Simulation summary

formula; space group; functional; result
K2Tl2OsO6; C2/m; r2SCAN; "potassium electric field gradient (Vzz) -2.27 ×10²¹ V/m²; EFG asymmetry (K) 0.62; unsigned quadrupole coupling constant (QCC) of K 3.32 MHz; K NQR frequency ν_NQR (highest line) 1.76 MHz; thallium electric field gradient (Vzz) 13.7 ×10²¹ V/m²"
C14H11BrO2S; P2_1; r2SCAN+rVV10; "sulfur electric field gradient (Vzz) 15.9 ×10²¹ V/m²; EFG asymmetry (S) 0.49; unsigned quadrupole coupling constant (QCC) of S 26.7 MHz; S NQR frequency ν_NQR (highest line) 13.9 MHz; bromine electric field gradient (Vzz) 76.2 ×10²¹ V/m²; EFG asymmetry (Br) 0.11"
Hf3CoBi; P21/m; r2SCAN; "cobalt electric field gradient (Vzz) 3.80 ×10²¹ V/m²; EFG asymmetry (Co) 0.44; unsigned quadrupole coupling constant (QCC) of Co 38.6 MHz; Co NQR frequency ν_NQR (highest line) 8.11 MHz; bismuth electric field gradient (Vzz) 15.7 ×10²¹ V/m²; EFG asymmetry (Bi) 0.12"
LaScO3 (lanthanum scandate); I4/mcm; r2SCAN; "lanthanum electric field gradient (Vzz) -24.5 ×10²¹ V/m²; EFG asymmetry (La) 0.00; unsigned quadrupole coupling constant (QCC) of La 122 MHz; La NQR frequency ν_NQR (highest line) 26.1 MHz; scandium electric field gradient (Vzz) -2.45 ×10²¹ V/m²; EFG asymmetry (Sc) 0.00"
NpNi2Ge2; I4/mmm; r2SCAN; "nickel electric field gradient (Vzz) 0.75 ×10²¹ V/m²; EFG asymmetry (Ni) 0.12; unsigned quadrupole coupling constant (QCC) of Ni 2.94 MHz; Ni NQR frequency ν_NQR (highest line) 1.47 MHz; germanium electric field gradient (Vzz) 9.34 ×10²¹ V/m²; EFG asymmetry (Ge) 0.01"
C18H30Ag6N4O18S2; P-1; r2SCAN+rVV10; "sulfur electric field gradient (Vzz) -0.57 ×10²¹ V/m²; EFG asymmetry (S) 0.83; unsigned quadrupole coupling constant (QCC) of S 0.963 MHz; S NQR frequency ν_NQR (highest line) 0.534 MHz"
Ti2Nb10InSn3; Pmmm; r2SCAN; "titanium electric field gradient (Vzz) -0.95 ×10²¹ V/m²; EFG asymmetry (Ti) 0.92; unsigned quadrupole coupling constant (QCC) of Ti 5.65 MHz; Ti NQR frequency ν_NQR (highest line) 1.10 MHz; indium electric field gradient (Vzz) 1.56 ×10²¹ V/m²; EFG asymmetry (In) 0.92"
Y2Pt3AgSn4; P-4m2; r2SCAN; "yttrium electric field gradient (Vzz) 3.34 ×10²¹ V/m²; EFG asymmetry (Y) 0.13; EFG asymmetry (Ag) 0.00"
melilite-type Sr2CoGe2O7; -; r2SCAN+U; "strontium electric field gradient (Vzz) -6.48 ×10²¹ V/m²; EFG asymmetry (Sr) 0.18; unsigned quadrupole coupling constant (QCC) of Sr 47.8 MHz; Sr NQR frequency ν_NQR (highest line) 7.94 MHz; cobalt electric field gradient (Vzz) 2.37 ×10²¹ V/m²; EFG asymmetry (Co) 0.00"
Zr2ZnAl; I4/mmm; r2SCAN; "zirconium electric field gradient (Vzz) 3.03 ×10²¹ V/m²; EFG asymmetry (Zr) 0.00; unsigned quadrupole coupling constant (QCC) of Zr 12.9 MHz; Zr NQR frequency ν_NQR (highest line) 3.87 MHz; zinc electric field gradient (Vzz) -3.17 ×10²¹ V/m²; EFG asymmetry (Zn) 0.00"
SrY2IrO6; P21/c; r2SCAN; "yttrium electric field gradient (Vzz) -10.7 ×10²¹ V/m²; EFG asymmetry (Y) 0.69; strontium electric field gradient (Vzz) -13.8 ×10²¹ V/m²; EFG asymmetry (Sr) 0.55; unsigned quadrupole coupling constant (QCC) of Sr 102 MHz; Sr NQR frequency ν_NQR (highest line) 16.5 MHz"
KTl2PuCl6; P2_1/c; r2SCAN+U; "potassium electric field gradient (Vzz) 0.78 ×10²¹ V/m²; EFG asymmetry (K) 0.72; unsigned quadrupole coupling constant (QCC) of K 1.14 MHz; K NQR frequency ν_NQR (highest line) 0.619 MHz; thallium electric field gradient (Vzz) 4.54 ×10²¹ V/m²; EFG asymmetry (Tl) 0.49"